Computed values

- CuMg14ZnO16 (P4/mmm): r2SCAN ΔE$_{hull}$ 22 meV atom⁻¹, cohesive energy (E$_{coh}$) 5.07 eV per atom, mass per unit volume 4.03 g/cc
- YBiV$_{2}$O$_{8}$ (I-4m2, tetragonal): r2SCAN (remark: signs depend on the cell's orientation) d$_{31}$ (SHG) 2.79 pm/V
- YPtAsO (P4/nmm, tetragonal): r2SCAN average QTAIM atomic volume of Y 13.8 Å3, average QTAIM atomic volume of Pt 20.5 Å3, average QTAIM atomic volume of As 19.9 Å3, average QTAIM atomic volume of O 13.3 Å3
- Zr$_{5}$TaN$_{6}$ (001) surface (C2/m, monoclinic), terminated by 3 Zr over 3 N: r2SCAN work function φ 4.47 eV
- CsGdTe$_{4}$ (P4/nbm, tetragonal): r2SCAN+rVV10 average QTAIM charge of Cs 0.77 e, average QTAIM charge of Gd 1.71 e, average QTAIM charge of Te -0.62 e
- NiIn$_{2}$ (Fm-3m, cubic): PET-OMAD-S (machine-learned potential) bulk modulus 86 GPa
- BaS$_{2}$ (C2/c, monoclinic), point defect F$_{S}$, in the growth limit that most favours this defect: r2SCAN+rVV10 with HSE06 band edges (remark: further charges may be stable) formation energy E$_{f}$ of the defect with charge +1 for a Fermi level at the top of the valence band 0.79 eV, formation energy E$_{f}$ of the defect with charge -1 for a Fermi level at the top of the valence band 2.65 eV
- kyanite (Al$_{2}$SiO$_{5}$), point defect Cl$_{O}$, 2i site at (0.32, 0.12, 0.32): r2SCAN with HSE06 band edges (remark: further charges may be stable) (1+/1-) level relative to the valence band maximum 6.97 eV, (1+/1-) level's depth below the conduction band minimum 0.73 eV
- Ca$_{2}$LaNbO$_{6}$ (Pc, monoclinic), small electron polaron: r2SCAN E$_{trap}$ 0.62 eV, level position below the CBM 1.63 eV, lattice distortion energy 1.01 eV, hopping barrier 0.29 eV
- amorphous HfAl2O5, Se on O's site: HSE06 (remark: this method missed its lab check; a learned potential made the glass) trap level σ over sites (vertical transition +2 → +1, energies from E$_{v}$) 0.58 eV, trap level σ over sites (vertical transition +1 → +2, energies from E$_{v}$) 0.47 eV, trap level σ over sites (vertical transition +1 → 0, energies from E$_{v}$) 0.53 eV, trap level σ over sites (vertical transition 0 → +1, energies from E$_{v}$) 0.46 eV
- HfZrO$_{4}$ (Pc, monoclinic), Si$_{Hf}$–Sc$_{Hf}$ complex, alloy with ordered site occupancy: HSE06 (remark: the host may rearrange around Sc_Hf–Si_Hf(+1)) (1+/0) level relative to the valence band maximum 0.53 eV, (1+/0) level's depth below the conduction band minimum 5.05 eV
- Sr$_{2}$ZnSiS$_{5}$ (P2$_{1}$/c, monoclinic): r2SCAN mass per unit volume 3.37 g/cc, ΔE vs. competing phases 50 meV atom⁻¹, cohesive energy (E$_{coh}$) 4.31 eV per atom
- Sr$_{3}$Ca$_{5}$Mn$_{3}$Fe$_{5}$O$_{24}$ (P1, triclinic): r2SCAN+U elastic stiffness C24 -1.3 GPa, elastic stiffness C25 0.1 GPa, elastic stiffness C26 -2.8 GPa, elastic stiffness C34 -1.6 GPa, elastic stiffness C35 2.3 GPa, elastic stiffness C36 1.5 GPa
- TiPt2S3Se3 (P3m1), -3% biaxial strain in the (0001) plane: rVV10 frequency of the lowest Γ-point optical mode (negative values denote imaginary frequencies) 18.14 cm⁻¹
- NaCrHfS4 (P2/m): HSE06 computed electronic band gap 2.16 eV
- SrSe$_{2}$F$_{10}$ (C2/c, monoclinic): r2SCAN+rVV10 average self-force constant of Sr 80 N/m, average self-force constant of Se 497 N/m, average self-force constant of F 134 N/m